Computed values

Calculations on InSe(0001) [P6_3/mmc] on Ca5P3O12F(11-20) [P6_3/m] with r²SCAN+rVV10 yield a work of separation per unit area of 0.274 J/m2, a shortest distance across the interface of 2.89 Å and a potential step due to the interface dipole of 0.214 eV.

With r²SCAN+rVV10, we obtain for Na3TmBr6 (C2) a distance between the nearest thulium and bromine atoms of 2.75 Å and a distance between the nearest sodium and bromine atoms of 2.91 Å.

Calculations on As6 Fe7 O24 (P-1) with r²SCAN+U yield a second-order elastic constant C44 of 43.0 GPa, a second-order elastic constant C55 of 45.3 GPa, a second-order elastic constant C66 of 43.8 GPa, a second-order elastic constant C14 of -8.0 GPa, a second-order elastic constant C15 of -12.2 GPa and a second-order elastic constant C16 of -2.0 GPa.

With DFT-HSE06, we obtain for Han blue (BaCuSi4O10) a theoretical band gap Eg of 4.68 eV.

Calculations on Am1 Cu1 Se2 (P3m1) with DFT-r2SCAN yield a volume per atom of 24.0 A^3/atom.

Calculations on the Pm_Bi defect in Bi2 O5 Te1 (Aem2) (8d site (0.11, 0.09, 0.47), growth conditions most favorable to the defect) with r²SCAN+rVV10 with HSE06 band edges yield a formation energy with the Fermi level at midgap of -0.04 eV.

With DFT-r2SCAN, we obtain for the Cd1 Cu2 S3 Se1 Sn1 (010) surface (Cm) (outermost layer CuS, subsurface CdSnSeS) a Cu surface-atom displacement along the outward normal, referenced to the slab center of -0.61 Å and a S surface-atom displacement along the outward normal, referenced to the slab center of 0.28 Å.

With r²SCAN+U+rVV10, we obtain for Br5 Cs2 Ni1 (I4mm) an average spin moment per Ni atom including induced moments of 1 μB.

Calculations on Tm2FeC4 (Ibam) with PBEsol+DMFT at 600 K with a fixed double counting, paramagnetic (remark: 4f levels left out; 4f moments left out) yield an Eg (DMFT, paramagnetic) of 0.0 eV, a DMFT mass enhancement of 1.20, a Sommerfeld constant per formula unit calculated within DMFT of 2.5 mJ/(mol K²), a largest instantaneous local magnetic moment along one axis from DMFT of 1.73 μB and a maximum persistent local moment μ_loc (one Cartesian component, paramagnetic DMFT) of 0.10 μB.

With DFT-r2SCAN, we obtain for Pt2 Zr1 (I4/mmm) a perceptual lightness L* of 71, a CIELAB a* of 1, a CIELAB b* (+ yellow, − blue) of -3 and a CIELAB chroma of 3.

With DFT-r2SCAN, we obtain for Ni1 Pd6 V1 (P4/mmm) a magnetic moment per atom of 0.00 μ_B/atom.

Calculations on pyr-iron(III) fluoride with r²SCAN+U and HSE06 yield a highest longitudinal-optic (LO) polar mode frequency of 630 cm^-1.

Calculations on Fe5 La1 P3 (Cmcm) with DFT-r2SCAN yield a modulus of rigidity (G) of 64 GPa and a Young's modulus (Y) of 162 GPa.

Calculations on ZnHf4In5 (P4/mmm) with MACE-MPA-0 (machine-learned potential) yield an enthalpy of formation of -0.08 eV per atom.

Calculations on the Ir1 Ru6 Sc4 Ti4 W1 (311) surface (Fm-3m) with DFT-PBEsol yield a surface energy σ of 2.47 J/m2.

With SOGGA, we obtain for the Cu1 Ti3 (110) surface (P4/mmm) (8.1 Å slab) (remark: doubtful: it includes the strain energy of another functional's geometry) a surface energy σ of 2.12 J/m2.